Task: estimate the r2SCAN+rVV10 result for Ba12FeS20Si3 (Pm) (T/K = 300).
Answer: cutoff frequency for 50% of the phonon heat transport 32 cm^-1 and cutoff frequency for 90% of the phonon heat transport 54 cm^-1

Task: estimate the r2SCAN+U result for FeO8P2Sn (P21/m) (T/K = 600).
Answer: cutoff frequency for 50% of the phonon heat transport 54 cm^-1 and cutoff frequency for 90% of the phonon heat transport 145 cm^-1

Task: estimate the r2SCAN result for KNbS2 (P63/mmc) (at 300 K).
Answer: cutoff frequency for 50% of the phonon heat transport 95 cm^-1 and cutoff frequency for 90% of the phonon heat transport 161 cm^-1

Q: What does r2SCAN+rVV10 give for La4N2STe2 (C2/m) (T/K = 600)?
A: The cutoff frequency for 50% of the phonon heat transport is 55 cm^-1 and the cutoff frequency for 90% of the phonon heat transport is 334 cm^-1.